Computed values

Q: What does r²SCAN give for ordered LiGaSe1.5Te0.5 (C2, no. 5)?
A: The bulk modulus is 37 GPa.

Task: estimate the r²SCAN+U+rVV10 result for C2H10Cr2N2O7 (C2/c, no. 15).
Answer: electron mass (normal to the bc plane) 10 m_e, electron mass (along b) 14 m_e and electron mass (along c) 16 m_e